First-principles data

We ran PBEsol on orthorhombic CuSnZn₂O₄ (Pmm2) (remark: another spin order may be lower) and found that its total spin moment is 0.98 μB/formula unit. We ran r²SCAN on beta-Ga2Se3 (Cc) and found that its net moment per formula unit is 0.00 μB. When hexagonal HfAl₃C₃ (P6₃/mmc) is calculated with PBE, the total magnetic moment per formula unit is 0.00 μB. When KSnSb (R3m) is calculated with r2SCAN+rVV10, the magnetic moment per formula unit is 0.00 μB. When Bi2MnO4 (Imm2) is calculated with r2SCAN+U, the magnetic moment per formula unit is 0.00 μB. When orthorhombic Cs₃IO₅ (Cmcm) is calculated with r²SCAN, the total spin moment per formula unit is 0.00 μB. We ran r2SCAN+U on orthorhombic Mn₂IrO₆ (Pnnm) and found that its magnetic moment is 5.14 μB/formula unit. When LiFeF4 (P21/c) is calculated with r²SCAN, the magnetic moment is 0.00 μB per formula unit. When Li13Cr5O18 (Fddd) is calculated with r2SCAN+U+rVV10 (remark: the magnetic order is undecided), the net moment per formula unit is 5.00 μB. We ran r²SCAN on ScTiFe3Re (R3m) (remark: not the ground state; doubtful) and found that its magnetic moment is 5.44 μB per formula unit. We ran r²SCAN on ScMn6Ge6 (P6/mmm) and found that its net magnetic moment is 0.00 μB per formula unit. We ran r²SCAN on monoclinic Na₂Co₃S₄ (Cm) and found that its total magnetic moment per formula unit is 3.00 μB. When B2 CoFe is calculated with LDA, the net magnetic moment is 4.41 μB per formula unit. When ThZrGe2NbN7 (Cmm2) is calculated with HSE06, the net moment is 0.00 μB/formula unit. We ran r2SCAN+D4 on tetragonal P₄O₆S₄ (I4̄c2) and found that its total spin moment is 0.00 μB per formula unit. When rhombohedral Cs₃LuCl₆ (R3̄c) is calculated with PBE, the total spin moment is 0.00 μB/formula unit. We ran PBE on Fe4Co3Ni (P4/mmm) and found that its net magnetic moment is 17.08 μB/formula unit. We ran r²SCAN on hexagonal Zr₅GeSb₃ (P6₃/mcm) and found that its total magnetic moment per formula unit is 0.00 μB. We ran r²SCAN on rhombohedral Ti₅Ga₂C₃ (R3̄m) and found that its total spin moment is 0.00 μB per formula unit. We ran r²SCAN on tetragonal LaIr₂Zn₂ (P4/mmm) and found that its magnetic moment is 0.00 μB per formula unit. When rhombohedral Tl₂In₂Te₃ (R3̄m) is calculated with r²SCAN, the total magnetic moment is 0.00 μB/formula unit. When tetragonal Pb₂VTcO₆ (P4/nbm) is calculated with r2SCAN+U, the total magnetic moment is 0.00 μB per formula unit. We ran r²SCAN on tetragonal Ba₂LaAu₂Zn (P4/mmm) and found that its total spin moment per formula unit is 0.00 μB. When tetragonal Ba₂Ag₂NiO₂Se₂ (I4/mmm) is calculated with r²SCAN, the total magnetic moment per formula unit is 0.00 μB. We ran r²SCAN on orthorhombic HfPtZn₂ (Cmcm) and found that its net magnetic moment is 0.00 μB/formula unit. We ran PBEsol on tetragonal Nb₂MnAu₉ (P4/mmm) (remark: doubtful; another spin order may be lower) and found that its total spin moment is 7.59 μB per formula unit. We ran HISS on monoclinic V₂OF₄ (C2/c) (remark: other calculations of this phase find no net moment) and found that its magnetic moment is 4.00 μB per formula unit. We ran r2SCAN+U on calcite-type scandium borate and found that its net moment is 0.00 μB/formula unit. We ran rVV10 on hexagonal Ti₂Ga (P6₃/mmc) and found that its magnetic moment is 0.00 μB per formula unit. When tetragonal ThZnAsN (P4/nmm) is calculated with HSE06+D3, the net moment per formula unit is 0.00 μB. We ran r2SCAN+rVV10 on pyrite-type zinc diselenide (Pa3̄) and found that its total spin moment per formula unit is 0.00 μB. We ran HSE06 on perovskite potassium tantalate and found that its magnetic moment is 0.00 μB per formula unit.